{"compound": "FeYSi", "space_group": "Pnma, orthorhombic", "method": "r2SCAN meta-GGA", "ΔE_hull [meV per atom]": 79, "cohesive energy [eV atom⁻¹]": 5.01, "electronic DOS g(E_F) [per eV per atom]": 0.39, "bare electronic specific heat coefficient γ [mJ/(mol K²)]": 2.76, "density [g/cm³]": 5.31}
{"compound": "MgPt4PdSb", "space_group": "P4/mmm", "method": "PBEsol+DMFT", "electronic specific heat coefficient C_el/T [mJ/(mol K²)]": 5.264}
{"compound": "Li3UF6", "space_group": "P21/m", "method": "harmonic phonons (r2SCAN+U, with PBEsol+U's Born charges)", "vibrational entropy at 298 K (r2SCAN+U) [J/(mol K)]": 224, "C_V at 298 K (harmonic, r²SCAN+U) [J/(mol K)]": 208, "min ω_ph(q) over cell-doubling q (r2SCAN+U, < 0 if imaginary) [1/cm]": 26, "upper limit over lower limit of the lowest-frequency gap in the r2SCAN+U phonon spectrum (set to 1 without a gap)": 1, "max. phonon frequency at q = 0 (r2SCAN+U, without NAC) [1/cm]": 605, "frequency of the most unstable phonon mode from r²SCAN+U (negative, or 0 if all modes are stable) [1/cm]": 0}
{"compound": "HgNbI4", "space_group": "C2/m, monoclinic", "method": "PBEsol+DMFT", "electronic specific heat coefficient C_el/T [mJ/(mol K²)]": 13.386}
{"compound": "ordered Hf2Ge0.5Si0.5C", "space_group": "P-6m2, hexagonal", "method": "r2SCAN meta-GGA", "ΔE_hull [meV per atom]": 86, "cohesive energy [eV atom⁻¹]": 7.02, "electronic DOS g(E_F) [per eV per atom]": 0.35, "bare electronic specific heat coefficient γ [mJ/(mol K²)]": 3.24, "density [g/cm³]": 11.14, "formation energy per atom including spin-orbit coupling [eV atom⁻¹]": -0.868}
{"compound": "Al24FeY7O48", "space_group": "C2, monoclinic", "system": "element: Fe", "method": "a learned potential, harmonic, at constant volume, without any electrons' part, on a structure that the potential relaxed and DFT didn't", "harmonic heat capacity at 298 K by a learned potential [J/(mol K)]": 1336}
{"compound": "CuMn3", "space_group": "Pm-3m, cubic", "method": "PBEsol+DMFT", "electronic specific heat coefficient C_el/T [mJ/(mol K²)]": 49.16}
{"compound": "GaPdNi2", "space_group": "P4/mmm, tetragonal", "method": "r2SCAN meta-GGA", "ΔE_hull [meV per atom]": 85, "cohesive energy [eV atom⁻¹]": 4.36, "electronic DOS g(E_F) [per eV per atom]": 0.57, "bare electronic specific heat coefficient γ [mJ/(mol K²)]": 5.36, "density [g/cm³]": 9.87}
{"compound": "GdBi2O4Br", "space_group": "P4/mmm", "method": "r2SCAN meta-GGA", "isochoric heat capacity C_V at T = 50 K [J/(mol K)]": 53.6, "isochoric heat capacity C_V at T = 100 K [J/(mol K)]": 96.8, "isochoric heat capacity C_V at T = 200 K [J/(mol K)]": 148.8, "isochoric heat capacity C_V at T = 298 K [J/(mol K)]": 172.0, "isochoric heat capacity C_V at T = 600 K [J/(mol K)]": 192.0, "isochoric heat capacity C_V at T = 1000 K [J/(mol K)]": 196.8}
{"compound": "Ni6CrW", "space_group": "Pmm2, orthorhombic", "system": "-1% uniaxial strain parallel to [010]", "method": "PBEsol+DMFT", "electronic specific heat coefficient C_el/T [mJ/(mol K²)]": 30.976}
{"compound": "rock-salt ZrN", "method": "r2SCAN, quasi-harmonic to first order, at constant pressure, with the electrons' part, if any", "constant-pressure heat capacity C_p at 300 K computed with the r2SCAN functional [J/(mol K)]": 40.8, "expt.": "heat capacity 40.44 J/(mol K) (298.15 K)"}
{"compound": "Ga4AgPdY2", "space_group": "Amm2, orthorhombic", "method": "r2SCAN meta-GGA", "ΔE_hull [meV per atom]": 31, "cohesive energy [eV atom⁻¹]": 4.01, "electronic DOS g(E_F) [per eV per atom]": 0.26, "bare electronic specific heat coefficient γ [mJ/(mol K²)]": 4.80, "density [g/cm³]": 7.43}
{"compound": "Ga4CdAs4Se", "space_group": "R3m, rhombohedral", "method": "r2SCAN meta-GGA", "isochoric heat capacity C_V at T = 50 K [J/(mol K)]": 76, "isochoric heat capacity C_V at T = 100 K [J/(mol K)]": 155, "isochoric heat capacity C_V at T = 200 K [J/(mol K)]": 217, "isochoric heat capacity C_V at T = 298 K [J/(mol K)]": 234, "isochoric heat capacity C_V at T = 600 K [J/(mol K)]": 245, "isochoric heat capacity C_V at T = 1000 K [J/(mol K)]": 248}
{"compound": "Au3HfTe4", "space_group": "P-43m", "method": "r2SCAN+rVV10", "ΔE_hull [meV per atom]": 63, "cohesive energy [eV atom⁻¹]": 3.86, "electronic DOS g(E_F) [per eV per atom]": 0.44, "bare electronic specific heat coefficient γ [mJ/(mol K²)]": 8.24, "density [g/cm³]": 9.13, "formation energy per atom including spin-orbit coupling [eV atom⁻¹]": -0.349}
{"compound": "amorphous B0.68N0.32 (density 3.021 g/cm³)", "method": "r2SCAN+rVV10", "remark": "a learned potential made the glass", "S_vib at T = 300 K [k_B per atom]": 0.657, "zero-point vibrational energy (ZPVE) [meV per atom]": 141}
{"compound": "Zr2SbSe2", "space_group": "R-3m, rhombohedral", "method": "r2SCAN+rVV10", "ΔE_hull [meV per atom]": 140, "cohesive energy [eV atom⁻¹]": 5.21, "electronic DOS g(E_F) [per eV per atom]": 0.54, "bare electronic specific heat coefficient γ [mJ/(mol K²)]": 6.35, "density [g/cm³]": 6.03, "formation energy per atom including spin-orbit coupling [eV atom⁻¹]": -1.179}